At the r²SCAN+U level, TiTa3(PO4)6 in No. 1 shows a stiffness matrix element C45 of 0.6 GPa, a stiffness matrix element C46 of 2.2 GPa and a stiffness matrix element C56 of 9.4 GPa.
According to r²SCAN, CaY2Ag6 in P6/mmm has a stiffness matrix element C11 of 115 GPa, a stiffness matrix element C12 of 88.6 GPa, a stiffness matrix element C13 of 38.7 GPa, a stiffness matrix element C33 of 70.6 GPa and a stiffness matrix element C44 of 19.1 GPa.
According to r²SCAN, ZrNi4Ru in No. 216 has a stiffness matrix element C11 of 319 GPa, a stiffness matrix element C12 of 144 GPa and a stiffness matrix element C44 of 107 GPa.
According to r²SCAN+U, NiP4O11 in P-1 has a stiffness matrix element C24 of 2.4 GPa, a stiffness matrix element C25 of 4.2 GPa, a stiffness matrix element C26 of -2.5 GPa, a stiffness matrix element C34 of 8.0 GPa, a stiffness matrix element C35 of 9.2 GPa and a stiffness matrix element C36 of -2.1 GPa.
At the r²SCAN+rVV10 level, Pt3RhTe8 in No. 12 shows a stiffness matrix element C46 of -16.6 GPa.
At the r²SCAN+rVV10 level, C6H6AgNO3S in No. 14 shows a stiffness matrix element C11 of 53.9 GPa, a stiffness matrix element C12 of 24.1 GPa, a stiffness matrix element C13 of 20.6 GPa, a stiffness matrix element C22 of 36.1 GPa, a stiffness matrix element C23 of 21.7 GPa and a stiffness matrix element C33 of 30.6 GPa.
At the r²SCAN+U level, Mn2(CO3)3 in No. 2 shows a stiffness matrix element C24 of -0.8 GPa, a stiffness matrix element C25 of -10.6 GPa, a stiffness matrix element C26 of -0.8 GPa, a stiffness matrix element C34 of -1.9 GPa, a stiffness matrix element C35 of -9.3 GPa and a stiffness matrix element C36 of -0.2 GPa.
According to r²SCAN, TlMnAs3S6 in P31c has a stiffness matrix element C11 of 21.6 GPa, a stiffness matrix element C12 of 10.1 GPa, a stiffness matrix element C13 of 6.3 GPa, a stiffness matrix element C33 of 81.9 GPa, a stiffness matrix element C44 of 12.3 GPa and a stiffness matrix element C15 of 0.6 GPa.
At the r²SCAN level, La3Zr2TaN6 in No. 12 shows a stiffness matrix element C44 of 135 GPa, a stiffness matrix element C55 of 135 GPa, a stiffness matrix element C66 of 131 GPa, a stiffness matrix element C15 of -12.2 GPa, a stiffness matrix element C25 of 12.3 GPa and a stiffness matrix element C35 of 0.5 GPa.
At the r²SCAN+U level, 6H-BaCrO3 in No. 194 shows a stiffness matrix element C11 of 266 GPa, a stiffness matrix element C12 of 96.8 GPa, a stiffness matrix element C13 of 77.3 GPa, a stiffness matrix element C33 of 310 GPa and a stiffness matrix element C44 of 62.3 GPa.
According to r²SCAN+rVV10, CsGdCdTe3 in No. 63 has a stiffness matrix element C44 of 8.0 GPa, a stiffness matrix element C55 of 17.7 GPa and a stiffness matrix element C66 of 14.9 GPa.
At the r²SCAN level, Zr5Ti in No. 189 shows a stiffness matrix element C11 of 150 GPa, a stiffness matrix element C12 of 68.4 GPa, a stiffness matrix element C13 of 66.9 GPa, a stiffness matrix element C33 of 172 GPa and a stiffness matrix element C44 of 39.3 GPa.
At the r²SCAN level, ZnTeO4 in No. 13 shows a stiffness matrix element C46 of 9.4 GPa.
At the r²SCAN+rVV10 level, Na2HPO3·5H2O in No. 31 shows a stiffness matrix element C11 of 55.3 GPa, a stiffness matrix element C12 of 26.1 GPa, a stiffness matrix element C13 of 18.7 GPa, a stiffness matrix element C22 of 63.9 GPa, a stiffness matrix element C23 of 27.8 GPa and a stiffness matrix element C33 of 42.0 GPa.
According to r²SCAN, Hf2PdSi2 in No. 12 has a stiffness matrix element C46 of 6.6 GPa.
At the r²SCAN level, La2Rh4IrB4 in No. 69 shows a stiffness matrix element C11 of 367 GPa, a stiffness matrix element C12 of 123 GPa, a stiffness matrix element C13 of 107 GPa, a stiffness matrix element C22 of 299 GPa, a stiffness matrix element C23 of 147 GPa and a stiffness matrix element C33 of 342 GPa.
At the r²SCAN level, TaNbIrPt in No. 47 shows a stiffness matrix element C44 of 177 GPa, a stiffness matrix element C55 of 159 GPa and a stiffness matrix element C66 of 154 GPa.
At the r²SCAN level, Sc13Zr3 in No. 38 shows a stiffness matrix element C11 of 120 GPa, a stiffness matrix element C12 of 31.4 GPa, a stiffness matrix element C13 of 42.8 GPa, a stiffness matrix element C22 of 112 GPa, a stiffness matrix element C23 of 32.2 GPa and a stiffness matrix element C33 of 118 GPa.
At the r²SCAN level, Sc3PdAl3Sn2 in No. 189 shows a stiffness matrix element C11 of 143 GPa, a stiffness matrix element C12 of 65.3 GPa, a stiffness matrix element C13 of 62.3 GPa, a stiffness matrix element C33 of 169 GPa and a stiffness matrix element C44 of 72.5 GPa.
At the r²SCAN level, PdAg4Au7 in No. 2 shows a stiffness matrix element C45 of -1.1 GPa, a stiffness matrix element C46 of 12.1 GPa and a stiffness matrix element C56 of -0.5 GPa.
At the r²SCAN+rVV10 level, Cs2AgTaS4 in No. 70 shows a stiffness matrix element C44 of 3.7 GPa, a stiffness matrix element C55 of 3.5 GPa and a stiffness matrix element C66 of 12.5 GPa.
At the r²SCAN level, Y3CoNi in No. 12 shows a stiffness matrix element C44 of 29.0 GPa, a stiffness matrix element C55 of 16.2 GPa, a stiffness matrix element C66 of 28.5 GPa, a stiffness matrix element C15 of -1.2 GPa, a stiffness matrix element C25 of 8.0 GPa and a stiffness matrix element C35 of -1.2 GPa.
According to r²SCAN, Sr2B5O9(OH)·H2O in No. 1 has a stiffness matrix element C45 of 13.1 GPa, a stiffness matrix element C46 of 1.4 GPa and a stiffness matrix element C56 of 4.7 GPa.
At the r²SCAN+U level, KNiGa2(PO4)3·2H2O in No. 15 shows a stiffness matrix element C46 of 2.4 GPa.